DFT results

PBE run on YAl2N3 [Immm] finished: unit cell volume = 129.5 Å³, number of atoms in the cell = 12
PBEsol run on Cu8Sn [I4/mmm] finished: unit cell volume = 223.6 Å³, number of formula units Z = 2
PET-OMat-S (machine-learned potential) run on Zn3B2Ge3C2 [P-6m2] finished: unit cell volume = 132.7 Å³, number of formula units Z = 1, volume per atom = 13.27 Å³
r2SCAN run on Ta3CoB5 [P-62m, hexagonal] finished: unit cell volume = 88.47 Å³, number of atoms in the cell = 9, volume per atom = 9.830 Å³
LDA run on Mg6Ga3Si2Ge [C2, monoclinic] finished: unit cell volume = 458.1 Å³, number of formula units Z = 2, volume per atom = 19.09 Å³
r2SCAN run on Y11Ta4TcO28 [P1, triclinic] finished: unit cell volume = 579.9 Å³, number of atoms in the cell = 44
EAM (force field) run on CoFe [R-3m, rhombohedral] finished: unit cell volume (hexagonal axes, Z = 3) = 68.24 Å³, volume per atom = 11.37 Å³
r2SCAN run on MgZrO3 [P4mm] finished: unit cell volume (Z = 1) = 70.86 Å³
PET-OMat-S (machine-learned potential) run on MoMn5 [C2/m] finished: unit cell volume = 144.9 Å³, number of atoms in the cell = 12
vdW-DF3-opt1 run on Ag2AuNTe4 [P-421m, tetragonal] finished: unit cell volume = 426.6 Å³, number of atoms in the cell = 16
PET-OMat-S (machine-learned potential) run on BaSb [P-62m, hexagonal] finished: unit cell volume = 534.0 Å³, number of atoms in the cell = 12
SevenNet-l3i5 (machine-learned potential) run on SnZn5Te6 [P3m1, trigonal] finished: unit cell volume = 378.7 Å³, number of atoms in the cell = 12
HSE06 run on Cs2MgCoAg2S4 [C222] finished: unit cell volume (Z = 2) = 551.1 Å³
MACE-MPA-0+D3(BJ) (machine-learned potential) run on BaSnZr2O6 [Pmm2, orthorhombic] finished: unit cell volume (10 atoms) = 150.9 Å³
r2SCAN+U+rVV10 run on iron(II) bromide [Pnnm, orthorhombic] finished: unit cell volume = 147.5 Å³, number of atoms in the cell = 6
vdW-DF-C09 run on GeSe2 [P-3m1] finished: unit cell volume = 66.55 Å³, number of atoms in the cell = 3
SevenNet-l3i5 (machine-learned potential) run on Ag8Co [I4/mmm, tetragonal] (remark: not the ground state) finished: unit cell volume = 312.4 Å³, number of atoms in the cell = 18
PET-OMAD-S (machine-learned potential) run on ZnHgSSe [P2/m, monoclinic] finished: unit cell volume = 155.7 Å³, number of formula units Z = 2
LDA run on 2H-molybdenum ditelluride [P63/mmc, hexagonal] finished: unit cell volume = 144.3 Å³, number of atoms in the cell = 6
Tersoff (force field) run on GeSi5 [I-4m2] finished: unit cell volume = 245.2 Å³, number of formula units Z = 2, volume per atom = 20.44 Å³
PET-OMat-S+D3(BJ) (machine-learned potential) run on Hf2S3Se [P-3m1, trigonal] finished: unit cell volume = 268.2 Å³, number of atoms in the cell = 12, volume per atom = 22.35 Å³
r2SCAN run on Ba3ScGa2O8 [C2/m, monoclinic] finished: unit cell volume (Z = 2) = 434.0 Å³
MACE-MPA-0 (machine-learned potential) run on InGaScAlO6 [Cm, monoclinic] finished: unit cell volume = 243.9 Å³, number of formula units Z = 2
SCAN run on aluminum bromide [P21/c, monoclinic] finished: unit cell volume (16 atoms) = 548.0 Å³
PBEsol run on Sc2In2P3F3 [C2, monoclinic] finished: unit cell volume (20 atoms) = 398.5 Å³, volume per atom = 19.93 Å³
r2SCAN+D3(BJ) run on SiCl3 [R-3, rhombohedral] finished: unit cell volume (hexagonal axes) = 678.7 Å³, number of formula units Z = 6
r2SCAN+U+rVV10 run on MgInTiCl6 [Cc, monoclinic] finished: unit cell volume = 970.9 Å³, number of formula units Z = 4
r2SCAN run on CsRb3KHg [P21/m, monoclinic] finished: unit cell volume (Z = 2) = 903.7 Å³
r2SCAN run on MgZn2O3 [P-3m1, trigonal] finished: unit cell volume (Z = 1) = 57.45 Å³
r2SCAN+rVV10 run on Ga4SbAsP2 [Pmn21] finished: unit cell volume = 360.8 Å³, number of atoms in the cell = 16
PBEsol+D3 run on Na4AgCl5 [R-3m, rhombohedral] finished: unit cell volume (hexagonal axes, 30 atoms) = 633.8 Å³
PBE run on WTaSi4 [Cmmm, orthorhombic] finished: unit cell volume = 170.3 Å³, number of atoms in the cell = 12